Q: What does DFT-r2SCAN give for the (001) surface of Y4Ni3Al in Pmm2 (ending in Y over Ni)?
A: The work function φ is 2.96 eV.

Task: estimate the DFT-HSE06 result for TlSmGeBr₆ in P312, No. 149 (remark: 4f levels left out).
Answer: computed minimum direct band gap 4.19 eV, computed SOC-corrected band gap 3.71 eV and computed direct gap Eg,dir with spin-orbit coupling included 3.93 eV

Q: What does DFT-r2SCAN give for Ni₆Zn₅In in Immm, No. 71?
A: The Bader volume averaged over Ni sites is 12.4 Å^3, the Bader volume averaged over Zn sites is 11.4 Å^3 and the Bader volume averaged over In sites is 14.9 Å^3.

Q: What does r²SCAN+rVV10 give for EuCl₃·6H₂O in P2/c, No. 13?
A: The E_hull is 0.0 meV per atom, the E_coh is 3.67 eV per atom and the mass density is 2.51 g cm⁻³.
Experiment gives EuCl3·6H2O (P2/c) a density of 2.418 g/cm³ (Berman torsion balance).

Q: What does DFT-r2SCAN give for Y4AgSe2S in P2/m?
A: The hyperbolic bandwidth is 0.00 eV and the interband ε2 averaged over 800–2500 nm is 23.

Task: estimate the DFT-r2SCAN result for Ca₂Mg₃Pt₂Ga in Cm, No. 8.
Answer: ΔHf -0.73 eV per atom

Q: What does DFT-r2SCAN give for Hf2ZnAl in Amm2?
A: The volume is 18.5 A^3/atom.

Q: What does DFT-r2SCAN give for Mg₃Au₂Hg in P4/mmm, No. 123?
A: The ΔHf is -0.49 eV per atom.

Q: What does DFT-r2SCAN give for Pt₇AlSn₂ in I4/mmm, No. 139?
A: The incompressibility is 188 GPa.

Q: What does r²SCAN+U give for MnAlF₇ in Pmmn, No. 59?
A: The volume is 15.2 A^3/atom.

Task: estimate the DFT-r2SCAN result for Y₂SeS in R-3m, No. 166.
Answer: stiffness coefficient c11 143 GPa, stiffness coefficient c12 55.9 GPa, stiffness coefficient c13 65.6 GPa, stiffness coefficient c33 133 GPa, stiffness coefficient c44 68.7 GPa and stiffness coefficient c14 31.9 GPa

Task: estimate the r²SCAN+rVV10 result for In₃Ta₂O₆ in P6₃/mcm, No. 193.
Answer: smallest principal plasma frequency ħω_p 0.41 eV, middle principal plasma frequency normalised by the highest 1, solar-weighted absorptance of a planar surface 40 %, daylight transmittance at a film thickness of 10 nm 76 %, LSPR quality factor −ε′/ε″ (λ = 633 nm) 1.39 and R(633 nm) 60 %

Task: estimate the DFT-r2SCAN result for CdBeS₂ (010) in Pmc2₁, No. 26 (outermost layer S, subsurface Be).
Answer: computed E_gap at the surface 2.24 eV

Q: What does rev-vdW-DF2 give for HfCl4 in P2/c (remark: doubtful)?
A: The harmonic average of the effective mass of holes over crystal directions is 1.652 mₑ.

Task: estimate the DFT-r2SCAN result for Sr₃Pd₄Sn₇ in C2/m, No. 12.
Answer: closest Pd–Sn contact distance 2.70 Å, closest Sr–Pd contact distance 3.30 Å and closest Sr–Sn contact distance 3.32 Å

Q: What does DFT-r2SCAN give for Ru2Si on BeTe(110)?
A: The interface energy is 0.88 J/m2.

Task: estimate the r²SCAN shifted to the HSE06 gap result for LiCa3RuO6 in R-3c.
Answer: zero-frequency electronic refractive index 2.17, electronic contribution to the dielectric constant 4.71, refractive index n (λ = 589 nm) 2.32, birefringence Δn at long wavelengths 0.019, optical birefringence at 589 nm 0.033 and Abbe value 7.3

Task: estimate the r²SCAN+rVV10 result for Hg₇PtIn₃₂Se₂₄ (100) in P1, No. 1.
Answer: E_surf 0.45 J/m2

Task: estimate the DFT-r2SCAN result for Th₃Mn in Cmcm, No. 63.
Answer: net spin moment 0.00 μB per atom

Q: What does TM give for Y₂ZnIn (110) in Fm-3m, No. 225 (12.8-Å-thick slab) (remark: doubtful: it includes the strain energy of another functional's geometry)?
A: The E_surf is 1.28 J/m2.

Q: What does DFT-PBEsol give for a (10-10) thin film of Mg₃RhCu₂In₃ (≈13-Å-thick layer with the outermost In substituted by Cd, indices in the ordered crystal's lattice basis)?
A: The density of states within about 0.2 eV of the Fermi energy is 0.434 states/eV per atom.

Q: What does rev-vdW-DF2 give for PbTe in P63/mmc (+1.2% biaxial strain in the (11-20) plane)?
A: The lowest zone-center optical phonon frequency (negative if imaginary) is -43.10 cm^-1.

Q: What does DFT-r2SCAN give for HfRu₆Ga₅ in Cmmm, No. 65?
A: The unscreened intraband plasma energy is 4.53 eV, the unscreened plasma energy (minimum over polarisation directions) is 4.09 eV, the lowest bulk plasmon energy is 20.99 eV, the solar absorptance αs (opaque) is 45 %, the luminous transmittance T_lum for a 10 nm thin film is 34 % and the hyperbolic bandwidth is 0.00 eV.

Q: What does DFT-r2SCAN give for MgHfN₂ in Pnma, No. 62?
A: The maximum phonon frequency is 774 cm^-1, the maximum ωLO(Γ) is 774 cm^-1, the arithmetic mean of the phonon frequencies is 383 cm^-1, the equivalent Debye temperature for the first phonon frequency moment is 735 K, the widest gap in the phonon density of states is 23 cm^-1 and the E_ZPE is 71.2 meV per atom.